{"formula": "Sr5CaZn6", "sg": "Cmmm", "xc": "r2SCAN meta-GGA", "remark": "metallic, and in good metals electrons carry most of the heat", "Pugh's ratio B/G": 1.57, "longitudinal sound velocity vL [km s⁻¹]": 3.59, "speed of sound (transverse waves) [km s⁻¹]": 2.11, "mean sound velocity vm [km s⁻¹]": 2.34, "θ_Debye [K]": 228, "minimal lattice thermal conductivity (k_min) [W/m-K]": 0.47}
{"formula": "LiClF6", "sg": "R-3", "xc": "PET-MAD-S 1.6+D3(BJ) (machine-learned potential)", "K0 [GPa]": 17}
{"formula": "CoNiIn12", "sg": "I4/mmm", "case": "biaxial ε∥ = -0.75%, (110) plane", "xc": "r2SCAN meta-GGA", "near-Fermi-level density of states (DOS, window half-width ≈ 0.4 eV) [states/eV per atom]": 0.517, "average in-plane stress (tensile positive) [GPa]": -0.750}
{"formula": "Immm Sr2PdO3(001) on Fd-3m Ge(111)", "xc": "r²SCAN+rVV10 with HSE06 band edges", "ΔEv (Sr2PdO3 relative to Ge) [eV]": -1.51, "ΔEc (Sr2PdO3 relative to Ge) [eV]": -0.155}
{"formula": "garnet-type Ca3Zn3Te2O12", "xc": "r2SCAN meta-GGA", "Ca-projected mean phonon frequency [cm⁻¹]": 212, "Zn-projected mean phonon frequency [cm⁻¹]": 199, "Te-projected mean phonon frequency [cm⁻¹]": 260, "O-projected mean phonon frequency [cm⁻¹]": 453}
{"formula": "KAlSe2", "sg": "I4/mcm", "case": "biaxial ε∥ = +2.4%, (001) plane", "xc": "HSE06 hybrid DFT", "a [Å]": 8.315, "c-axis length [Å]": 6.412, "crystal density [g/cm^3]": 3.357, "mean distance to the closest neighbouring atom [Å]": 2.614, "min. K–1NN distance [Å]": 3.206, "distance from K to its farthest first-shell neighbor [Å]": 3.534}
{"formula": "HgZnS2", "sg": "P3m1", "xc": "DFT-LDA", "mean atomic volume [Å3/atom]": 21.4}
{"formula": "La2Zr2O5S2", "sg": "I4/mmm", "case": "at 6 GPa", "xc": "PET-MAD-S 1.6 (machine-learned potential)", "frequency of the lowest Γ-point optical mode (negative values denote imaginary frequencies) [cm⁻¹]": 48.24}
{"formula": "YScN2", "sg": "R-3m", "xc": "r²SCAN shifted to the HSE06 gap", "long-wavelength refractive index": 2.93, "ε∞": 8.58, "refractive index n (λ = 589 nm)": 3.37, "birefringence Δn at long wavelengths": 0.020, "birefringence (λ = 589 nm)": 0.026, "direct absorption onset at α = 1 μm⁻¹ [eV]": 1.71}
{"formula": "CaSeO4", "sg": "Cmce", "case": "mobile electrons", "xc": "r²SCAN+SOC", "S at carrier concentration 1e+18 cm⁻³ and T = 300 K [uV/K]": -422, "S at carrier concentration 1e+19 cm⁻³ and T = 300 K [uV/K]": -230, "S at carrier concentration 1e+20 cm⁻³ and T = 300 K [uV/K]": -79}
{"formula": "BaAgSF", "sg": "P4/nmm", "case": "Ag vacancy", "xc": "r²SCAN with HSE06 band edges", "acceptor ionization energy (−1/0) [eV]": 0.07, "charge-state transition level (−1/0) under the CBM [eV]": 2.45}
{"formula": "Mg3V2O8", "sg": "R-3m", "case": "mobile electrons", "xc": "HSE06+SOC", "remark": "The electrons are so heavy that they may hop rather than move in bands, which the calculation assumes", "peak τ-scaled power factor σS²/τ at 300 K [×10¹⁰ W/(m K² s)]": 20, "peak τ-scaled power factor σS²/τ at 600 K [×10¹⁰ W/(m K² s)]": 21, "peak τ-scaled power factor σS²/τ at 900 K [×10¹⁰ W/(m K² s)]": 20}
{"formula": "Ba3In2Sn3", "sg": "Cmcm", "xc": "r2SCAN meta-GGA", "n(Ba 5p) per atom summed over filled states": 6.0, "normalized first moment of the occupied Ba 5p projected density of states about EF [eV]": -14.31, "n(In 5s) per atom summed over filled states": 1.3, "normalized first moment of the occupied In 5s projected density of states about EF [eV]": -5.88, "n(In 5p) per atom summed over filled states": 2.3, "normalized first moment of the occupied In 5p projected density of states about EF [eV]": -3.11}
{"formula": "HgCd5O6", "sg": "C2/m", "case": "mobile electrons", "xc": "r²SCAN+SOC", "remark": "The undoped crystal's own electrons and holes change the coefficient by 10 μV/K or more up to 10²⁰ per cm³ at 300 K, up to 10²⁰ at 600 K and up to 10²⁰ at 900 K, and the second set's often at heavier doping and lower temperature too. Those values, of which some even have their sign reversed, hang on the overlap, and on giving electrons and holes the same relaxation time. r2SCAN can close a real gap", "S at carrier concentration 1e+18 cm⁻³ and T = 900 K [uV/K]": -1, "S at carrier concentration 1e+19 cm⁻³ and T = 900 K [uV/K]": -2, "S at carrier concentration 1e+20 cm⁻³ and T = 900 K [uV/K]": -17}
{"formula": "Tb3Ru2Ge3", "sg": "Cmcm", "xc": "r2SCAN meta-GGA", "main component Vzz of the EFG tensor at Ru [×10²¹ V/m²]": -5.72, "(Vxx − Vyy)/Vzz at the Ru site": 0.49, "magnitude of CQ(Ru) [MHz]": 63.6, "highest Ru NQR frequency [MHz]": 18.3}
{"formula": "TlSmSe2", "sg": "R-3m", "case": "at 300 K", "xc": "r²SCAN+rVV10", "frequency at which the normalised accumulated lattice thermal conductivity for 100 nm crystallites reaches 50% [cm⁻¹]": 57, "frequency at which the normalised accumulated lattice thermal conductivity for 100 nm crystallites reaches 90% [cm⁻¹]": 147}